| formula | symmetry | theory | result |
|---|---|---|---|
| MgNi14In4SbN4 | P21/m | revTPSS | unit cell volume (48 atoms) 567.4 Å³ |
| In2 O4 Yb1 | No. 12 | r2SCAN | unit cell volume 202.4 Å³; number of formula units Z 2 |
| Bi2 Te1 Y3 | No. 164 | r²SCAN+rVV10 | unit cell volume 182.9 Å³; number of formula units Z 1; volume per atom 30.49 Å³ |
| Cr1 F8 V1 | No. 63 | r²SCAN+U+rVV10 | unit cell volume (40 atoms) 513.2 Å³ |
| Al6 Co1 Pt5 | No. 65 | PET-OMat-S (machine-learned potential) | unit cell volume (24 atoms) 344.2 Å³ |
| Ge1 Nb1 Ti1 | No. 59 | r2SCAN | unit cell volume 101.9 Å³; number of formula units Z 2 |
| Ge1 Pd1 Pt1 Si1 | No. 26 | MACE-MPA-0 (machine-learned potential) | unit cell volume (8 atoms) 126.3 Å³; volume per atom 15.78 Å³ |
| La2Au4ZnGaIn2 | C222 | HSE06 | unit cell volume 454.5 Å³; number of atoms in the cell 20 |
| KNaAu2Se2 | Amm2 | PBEsol | unit cell volume 326.7 Å³; number of atoms in the cell 12 |
| As2 Fe1 Mn1 | No. 26 | r2SCAN | unit cell volume (Z = 2) 121.8 Å³ |
| Cl3 K2 Rb1 | No. 164 | r2SCAN | unit cell volume 196.2 Å³; number of formula units Z 1 |
| B1 C3 Mo4 Ta2 | No. 38 | PET-MAD-S 1.6 (machine-learned potential) | unit cell volume 228.5 Å³; number of atoms in the cell 20 |
| double perovskite LiLa2SbO6 | - | PBE | unit cell volume (Z = 2) 266.2 Å³ |
| Hg2BeTe3 | Cc | r2SCAN | unit cell volume 729.8 Å³; number of atoms in the cell 24 |
| Ag4 S1 Se2 | No. 12 | r2SCAN | unit cell volume 292.5 Å³; number of formula units Z 2 |
| D022 niobium trialuminide | - | r2SCAN | unit cell volume 126.1 Å³; number of atoms in the cell 8 |